DFT results

C12H14CuO7P2 (C2/c, #15); r2SCAN+rVV10; electrons per atom (filled shells, P 3p) 1.3; band centre from the valence band top (filled shells, P 3p) -6.20 eV; electrons per atom (filled shells, O 2p) 5.0; band centre from the valence band top (filled shells, O 2p) -4.18 eV
barium hydride iodide (P4/nmm, #129); r2SCAN+rVV10 shifted to the HSE06 gap; onset of direct absorption at 1 per μm 4.66 eV; computed onset above band gap 1.08 eV; onset of direct absorption at 10 per μm 4.94 eV; direct absorption at 589 nm 0.00 per μm; efficiency of an ideal solar cell 0.5 μm thick by direct absorption 0.0 %
MnFe2Al3, (101) surface slab, film thickness ~8 Å, {310}-oriented with respect to the parent cubic axes, In in place of the outermost Al; PBEsol+DMFT; largest lasting moment of a d shell in the paramagnet 3.065 μB; largest instantaneous moment of a d shell 3.314 μB
NiSn(PO4)2 (P21/m); r2SCAN+U; net moment 0.00 μB/atom